DFT results

1. YPd<sub>2</sub>Ge (Pnma): DFT-r2SCAN reflectance at 450 nm 45 %, reflectance at 550 nm 53 %, reflectance at 633 nm 54 %, reflectance at 650 nm 54 %
2. calcium monophosphide (P-62m): DFT-r2SCAN B/G 1.55, speed of longitudinal sound waves 6.55 km s⁻¹, sound velocity v<sub>T</sub> (shear mode) 3.86 km s⁻¹, average sound velocity 4.28 km s⁻¹, Debye temperature θ<sub>D</sub> 441 K, minimum phonon thermal conductivity 0.95 W m⁻¹ K⁻¹